Simulation summary

| formula | space group | theory | calculated direct gap Eg,dir [eV] |
|---|---|---|---|
| RbInP | C2/m | PBEsol | 0.887 |